{"compound": "Pd3Tl2Se2", "space_group": "R-3m", "method": "PET-OMAD", "rise of pressure for each kelvin at fixed volume and 300 K by a learned potential [MPa/K]": 4.37}
{"compound": "Cs2TlBiBr6", "space_group": "C2/m", "method": "evGW0", "theoretical band gap [eV]": 5.2}